Calculated properties

Crystal & Space group & Method & Result & lab value \\
\hline
K4Na2TeO6 & P21/c & r²SCAN & S$_{vib}$(50 K) 29 J/(mol K); S$_{vib}$(100 K) 98 J/(mol K); S$_{vib}$(200 K) 229 J/(mol K); S$_{vib}$(298 K) 330 J/(mol K); S$_{vib}$(600 K) 536 J/(mol K); S$_{vib}$(1000 K) 697 J/(mol K) & - \\
4Ha-NbSe$_2$ & - & r²SCAN+rVV10 & S$_{vib}$(50 K) 8.4 J/(mol K); S$_{vib}$(100 K) 30.0 J/(mol K); S$_{vib}$(200 K) 69.0 J/(mol K); S$_{vib}$(298 K) 96.0 J/(mol K); S$_{vib}$(600 K) 146.4 J/(mol K); S$_{vib}$(1000 K) 184.2 J/(mol K) & NbSe2 (P63/mmc): standard entropy = 103.5 J/(mol K) (298.15 K) \\
Sr$_2$Ru$_2$Ge$_2$C & C2/m, #12 & r²SCAN & hull distance 0.0 meV per atom; cohesion energy 5.04 eV per atom; density of states at the Fermi level 0.31 per eV per atom; bare Sommerfeld coefficient 5.11 mJ/(mol K²); density 6.21 g/cc & - \\
LaMn$_2$C$_2$ & I4/mmm, #139 & r²SCAN & hull distance 62 meV per atom; cohesion energy 5.31 eV per atom; density of states at the Fermi level 0.47 per eV per atom; bare Sommerfeld coefficient 5.55 mJ/(mol K²); density 6.99 g/cc & - \\
KVTe3 & C2221 & PBEsol+DMFT & γ$_{el}$ 3.965 mJ/(mol K²) & - \\
Hf$_5$Rh$_6$In & Immm, #71 & r²SCAN & hull distance 43 meV per atom; cohesion energy 6.45 eV per atom; density of states at the Fermi level 0.59 per eV per atom; bare Sommerfeld coefficient 16.7 mJ/(mol K²); density 13.12 g/cc; DFT+SOC formation energy -0.884 eV per atom & - \\
Mg$_2$Zn & Pnma, #62 & r²SCAN & hull distance 25 meV per atom; cohesion energy 1.69 eV per atom; density of states at the Fermi level 0.36 per eV per atom; bare Sommerfeld coefficient 2.55 mJ/(mol K²); density 3.30 g/cc & - \\
CrRhAs & P-62m, #189 & r²SCAN & C$_v$(50 K) 19.5 J/(mol K); C$_v$(100 K) 46.8 J/(mol K); C$_v$(200 K) 65.4 J/(mol K); C$_v$(298 K) 70.2 J/(mol K); C$_v$(600 K) 73.8 J/(mol K); C$_v$(1000 K) 74.4 J/(mol K) & - \\
Zr6NbZn & Fmmm & r²SCAN & hull distance 124 meV per atom; cohesion energy 5.21 eV per atom; density of states at the Fermi level 1.07 per eV per atom; bare Sommerfeld coefficient 20.08 mJ/(mol K²); density 6.88 g/cc & - \\
YPd$_2$Zn$_5$ & Immm, #71 & r²SCAN & hull distance 93 meV per atom; cohesion energy 2.91 eV per atom; density of states at the Fermi level 0.37 per eV per atom; bare Sommerfeld coefficient 7.04 mJ/(mol K²); density 7.71 g/cc & - \\
CrNb4S8 & P63/mmc & r²SCAN & hull distance 0.0 meV per atom; cohesion energy 5.38 eV per atom; density of states at the Fermi level 0.26 per eV per atom; bare Sommerfeld coefficient 7.9 mJ/(mol K²); density 4.83 g/cc & - \\
SnSiS$_2$Se$_2$ & C2, #5 & PBEsol & minimum optical phonon frequency ω$_{min}$ at the Γ point (imaginary modes negative) 49.03 1/cm; mean high-frequency relative permittivity 6.756; direction-averaged CLTE at room temperature 13.53 ppm/°C; Grüneisen coefficient at a temperature of 300 K 0.466; C$_p$(300 K) 134.76 J/(mol K); third-law entropy at 298.15 K 204.30 J/(mol K) & - \\
CoRuIr$_2$O$_8$ & Cmmm, #65 & r²SCAN+U & hull distance 0.0 meV per atom; density of states at the Fermi level 0.14 per eV per atom; bare Sommerfeld coefficient 4.0 mJ/(mol K²); density 8.87 g/cc; DFT+SOC formation energy -1.151 eV per atom & - \\
La2YGa2 & C2/m & r²SCAN & hull distance 68 meV per atom; cohesion energy 4.08 eV per atom; density of states at the Fermi level 0.65 per eV per atom; bare Sommerfeld coefficient 7.65 mJ/(mol K²); density 5.89 g/cc & - \\
YPtSn4 & Cmcm & r²SCAN & hull distance 130 meV per atom; cohesion energy 4.27 eV per atom; density of states at the Fermi level 0.44 per eV per atom; bare Sommerfeld coefficient 6.18 mJ/(mol K²); density 8.51 g/cc; DFT+SOC formation energy -0.450 eV per atom & - \\
MgPtSi & Pnma, #62 & r²SCAN & hull distance 5 meV per atom; cohesion energy 4.79 eV per atom; density of states at the Fermi level 0.28 per eV per atom; bare Sommerfeld coefficient 1.95 mJ/(mol K²); density 8.57 g/cc; DFT+SOC formation energy -0.757 eV per atom & - \\